Calculated properties

formula, space group, theory, result
La2ThPaN4, "P2/m, #10", r²SCAN, E_above_hull 4 meV per atom; cohesion energy 6.64 eV per atom; density of states at the Fermi level 0.40 per eV per atom; bare linear specific-heat coefficient γ_b 7.44 mJ/(mol K²); theoretical density 9.58 g/cm^3; formation enthalpy with spin-orbit coupling -1.738 eV per atom
dichromium carbide (Cr2C), "Pnma, #62", r²SCAN, E_above_hull 102 meV per atom; cohesion energy 4.76 eV per atom; density of states at the Fermi level 0.53 per eV per atom; bare linear specific-heat coefficient γ_b 3.78 mJ/(mol K²); theoretical density 6.92 g/cm^3